cubic perovskite BaZrO₃, (210)-oriented surface, terminated by a half layer of BaO, with ZrO₂ beneath, from the bulk band edges; r²SCAN; CBM depth below vacuum: 1.02 eV
C₉H₆N₆ (space group P1̄); HSE; calculated smallest direct gap: 4.35 eV; calculated SOC-corrected band gap: 4.32 eV
La₃Au₂Zn (space group P4/mmm); r²SCAN (remark: metallic, and in good metals electrons carry most of the heat); B/G ratio: 2.75; longitudinal elastic wave velocity (v_l): 3.19 km/s; transverse acoustic velocity: 1.58 km/s; average sound velocity: 1.77 km/s; Θ_D: 176 K; minimum lattice thermal conductivity: 0.40 W/(m·K)
CsCl-type HfCo; r²SCAN; shear elastic modulus: 85.6 GPa; E-modulus: 216 GPa; lateral contraction ratio ν: 0.26; ρ: 12.4 g/cm3; bulk modulus under hydrostatic loading: 152 GPa; universal elastic anisotropy index: 0.01
melilite-type Eu₂MgSi₂O₇, at 600 K; r²SCAN; ω at 50% κ_ph accumulation (100 nm grains): 52 cm⁻¹; ω at 90% κ_ph accumulation (100 nm grains): 497 cm⁻¹
Co3Ni12Rh (space group P4/mmm); r²SCAN; nearest-neighbour Co–Ni distance: 2.45 Å; Ni–Ni nearest-neighbor distance: 2.45 Å; nearest-neighbour Ni–Rh distance: 2.51 Å
Ce₂IrIn₈ (space group P4/mmm), (113)-oriented surface, terminated by 2 In, with CeIn beneath; r²SCAN; outward shift δz of outer In atoms with respect to mid-slab: 0.06 Å
RbLiTiS₃ (space group C2/c); r2SCAN shifted to the HSE06 gap; refractive index for 589 nm light polarised parallel to the b-axis: 2.55; 589 nm refractive index along an indicatrix axis inclined at 8° to a: 2.57; refractive index (589 nm, nearly ⊥ ab plane): 3.24
Cu₅₈Zr₄₂ metallic glass; r²SCAN (remark: a learned potential made the glass; this method failed its lab check); total thermal conductivity at 300 K: 4.80 W/(m·K); electronic part of the thermal conductivity (κ_el) at 300 K: 4.15 W/(m·K); phonon contribution to the thermal conductivity at 300 K: 0.65 W/(m·K)
TaIr₃ (space group P6₃/mmc); r²SCAN; ε″ (interband, 3 eV): 31; ε″ (interband, 5 eV): 16
RuRh2Pt (space group P4/mmm); r²SCAN; EFG tensor eigenvalue V_zz for Ru: -1.74 ×10²¹ V/m²; EFG asymmetry parameter η at the Ru site: 0.00; Ru quadrupolar coupling constant C_Q (absolute value): 19.4 MHz; highest ν_NQR(Ru): 5.82 MHz; EFG tensor eigenvalue V_zz for Rh: 0.27 ×10²¹ V/m²; EFG asymmetry parameter η at the Rh site: 0.00
In5Se8 (space group F-43m); r²SCAN (remark: the magnetic order is undecided); maximum on-site magnetic moment: 0.11 Bohr magnetons; magnetization: 0.03 T; absolute value of the spin polarization at E_F: 40 %; lowest energy among non-FM spin configurations, referenced to FM: 1 meV per magnetic atom
RbY(TeO3)2 (space group Pnma); HSE; calculated VBM–CBM gap: 4.29 eV
Hf₂ScN (space group P6₃/mmc), +3% biaxial strain in the (10-10) plane; GGA-PBEsol; atomic volume: 17.9 Å³ per atom
Li₂CaIn (space group Fm3̄m); r²SCAN; CIELAB lightness L*: 74; a* (CIELAB colour): -2; CIELAB b* (+ yellow, − blue): 1; colour coordinate C* (CIELAB): 2
SrPdCd₄ (space group F4̄3m); r²SCAN; atomic volume: 22.3 Å³ per atom
monolayer BiOI on PdBi2; r2SCAN+rVV10 with HSE06 band edges (remark: this method failed a lab check: a barrier's change between two contacts, against spectra); n-type barrier height: -0.430 eV; p-type barrier height: 2.48 eV
BaSi2S5 (space group Fd-3m); r2SCAN+rVV10 shifted to the HSE06 gap; direct absorption onset at α = 10 μm⁻¹: 4.83 eV; α_dir(589 nm): 0.00 per μm; ideal solar cell efficiency for a 0.5 μm thick absorber with direct absorption only: 0.0 %
Ac₄AuS₇ (space group C2/m); r2SCAN+rVV10; volume-normalized absorption cross section of a small nanosphere in water (400–700 nm): 2.7 μm²/μm³; volume-normalized absorption cross section of a small nanosphere in water (700–1350 nm): 7.7 μm²/μm³
Li₂AuSi (space group F4̄3m); HSE; N(E) within ~0.2 eV of E_F: 0.219 states/eV per atom; average band velocity magnitude at E_F: 11.31 10⁵ m/s
FrNiGaF₆ (space group Imma); r2SCAN+U; density-of-states mass of conduction electrons: 0.52 m₀; effective density of states in the conduction band at 300 K: 9.5e+18 cm^-3; gap to the next-higher conduction band in the same spin channel: 0.22 eV; hole effective mass m_h*: 5.2 m₀; hole DOS mass m_dh: 11 m₀; valence-band effective DOS at 300 K: 8.8e+20 cm^-3
MnRh2O4 (space group Fd-3m), at 300 K; r2SCAN+U; ω at 50% κ_ph accumulation (100 nm grains): 124 cm⁻¹; ω at 90% κ_ph accumulation (100 nm grains): 251 cm⁻¹
amorphous Co68Y19Al7B6; r²SCAN (remark: a learned potential made the glass); mass density: 6.882 g/cm3; ΔE_f: -0.035 eV/atom
Zr₂VSi₂ (space group P4/mbm); r²SCAN; electron occupation of the 4d subshell per zirconium atom: 3.2; barycentre of the filled part of the Zr 4d band referenced to the Fermi energy: -2.34 eV; electron occupation of the 3d subshell per vanadium atom: 3.8; barycentre of the filled part of the V 3d band referenced to the Fermi energy: -1.46 eV; electron occupation of the 3p subshell per silicon atom: 3.0; barycentre of the filled part of the Si 3p band referenced to the Fermi energy: -3.32 eV